DFT results

Q: What does Hartree-Fock give for Tl2MnSnTe4 [I-42m]?
A: The total spin moment is 0.00 μB/formula unit.

Task: estimate the r2SCAN result for Mg2SbN3 [P4_2/mnm].
Answer: magnetic moment 0.00 μB/formula unit

Task: estimate the HSE06 result for Ba2FeSbO6 [Fm-3m].
Answer: net magnetic moment 0.00 μB/formula unit

Task: estimate the LAK result for BaCoSiO6 [P312] (remark: not the ground state).
Answer: total spin moment per formula unit 3.01 μB

Task: estimate the r2SCAN result for Dy3BiO3 [C2/m] (remark: 4f moments left out).
Answer: net magnetic moment 0.00 μB/formula unit

Task: estimate the r2SCAN result for Pd8AuAl2 [C2/m].
Answer: total magnetic moment 0.00 μB per formula unit

Q: What does HSE06 give for DyTlSe2 [R-3m] (remark: doubtful: the run may have ended in a false, metastable or unconverged electronic or spin state; other calculations of this phase find no net moment)?
A: The total magnetic moment per formula unit is 4.92 μB.

Q: What does r2SCAN+rVV10 give for PuSI [Pmmn] (remark: the magnetic order is undecided)?
A: The net moment per formula unit is 5.00 μB.